monoclinic Ra2AcSbO6 (space group P2_1, #4) | HSE06 | total spin moment 0.00 μB/formula unit